Simulation summary

Q: What does GGA-PBEsol give for Rb4SeTe (P4/mmm)?
A: The electron effective mass is 0.30 m_e.

Q: What does r2SCAN meta-GGA give for rhombohedral N3Rb (R-3m, no. 166)?
A: The electron effective mass is 0.94 m_e.

Task: estimate the r2SCAN+U result for perovskite MnNdO3.
Answer: electron effective mass 1.10 m_e

Task: estimate the r2SCAN meta-GGA result for tetragonal O4Sn3 (P42/mbc, no. 135).
Answer: electron effective mass 0.35 m_e

Q: What does r2SCAN+rVV10 give for trigonal BaBr9Cs3Pb2 (P-3m1, no. 164)?
A: The electron effective mass is 0.51 m_e.

Q: What does r2SCAN+rVV10 give for Cs2Rb3Cl5 (C2/m)?
A: The electron effective mass is 0.47 m_e.

Task: estimate the r2SCAN+U result for triclinic CrNa4O4 (P-1, no. 2).
Answer: electron effective mass 1.50 m_e

Q: What does r2SCAN+U give for triclinic MnFe2(PO4)2·2H2O (P-1, no. 2)?
A: The electron effective mass is 17.00 m_e.

Q: What does r2SCAN meta-GGA give for monoclinic F8K2Mg3 (C2/m, no. 12)?
A: The electron effective mass is 0.60 m_e.

Task: estimate the r2SCAN+D3(BJ) result for C6H4F4Cl2N2 (P-1) (remark: doubtful).
Answer: electron effective mass 4.92 m_e

Q: What does GGA-PBEsol give for triclinic AlGaIn2Se4 (P1, no. 1) (under biaxial strain of -0.8% in the (010) plane)?
A: The electron effective mass is 0.18 m_e.

Q: What does MS1 give for monoclinic Ge2O6SnZr (Pm, no. 6)?
A: The electron effective mass is 1.33 m_e.

Task: estimate the r2SCAN+rVV10 result for orthorhombic Ba2Te5ZnZr (Cmc21, no. 36).
Answer: electron effective mass 0.49 m_e

Q: What does r2SCAN meta-GGA give for trigonal ordered Cd0.5Zn0.5O (P3m1, no. 156)?
A: The electron effective mass is 0.12 m_e.

Task: estimate the GGA-PBEsol result for orthorhombic ordered Sn0.75Si0.25O2 (C222, no. 21).
Answer: electron effective mass 0.26 m_e

Q: What does DFT-LDA give for rhombohedral LiSe2V (R3m, no. 160) (under biaxial strain of -0.75% in the (0001) plane)?
A: The electron effective mass is 0.84 m_e.

Q: What does r2SCAN meta-GGA give for monoclinic Al2GaInS2SeTe (Pm, no. 6)?
A: The electron effective mass is 0.69 m_e.

Q: What does r2SCAN meta-GGA give for cubic O3Sm2?
A: The electron effective mass is 0.55 m_e.

Task: estimate the r2SCAN meta-GGA result for tetragonal AlIn6Sb7 (I-4m2, no. 119) (remark: doubtful: the gap is so narrow that the bands may be inverted).
Answer: electron effective mass 0.02 m_e

Q: What does rev-vdW-DF2 give for rhombohedral Pt2S3Se3Ti (R3, no. 146) (constrained to the TiSn2S3Se3 lattice) (remark: doubtful)?
A: The electron effective mass is 1.76 m_e.

Q: What does GGA-PBEsol give for orthorhombic Br3ClNa2Pd (Amm2, no. 38)?
A: The electron effective mass is 0.61 m_e.

Task: estimate the HSE06+D3 result for orthorhombic ClGeH3 (Cmc21, no. 36) (under biaxial strain of +2% in the (001) plane).
Answer: electron effective mass 0.59 m_e

Q: What does r2SCAN+rVV10 give for triclinic C12H12N4O4Zn (P-1, no. 2)?
A: The electron effective mass is 5.80 m_e.

Task: estimate the r2SCAN+U+rVV10 result for Rb3KMn2Cl8 (P-3m1).
Answer: electron effective mass 0.53 m_e

Q: What does r2SCAN+U give for monoclinic CeLa2O6Rb3 (C2/m, no. 12)?
A: The electron effective mass is 0.70 m_e.

Task: estimate the r2SCAN+rVV10 result for Ba4Co2S4I5 (I4/m).
Answer: electron effective mass 12.00 m_e

Task: estimate the r2SCAN+U result for orthorhombic GeMgMnO4 (Imma, no. 74).
Answer: electron effective mass 0.36 m_e

Q: What does GGA-PBEsol give for ScMoO4F (C2/m) (remark: doubtful)?
A: The electron effective mass is 1.68 m_e.

Task: estimate the r2SCAN+U+rVV10 result for hexagonal Br3FrNi (P63/mmc, no. 194).
Answer: electron effective mass 7.90 m_e

Q: What does r2SCAN meta-GGA give for orthorhombic CdSe3Sr2 (Immm, no. 71)?
A: The electron effective mass is 0.21 m_e.

Q: What does r2SCAN meta-GGA give for orthorhombic CuSe3SrY (Pnma, no. 62)?
A: The electron effective mass is 0.62 m_e.

Task: estimate the r2SCAN meta-GGA result for rhombohedral O3SiSr (R-3c, no. 167).
Answer: electron effective mass 0.48 m_e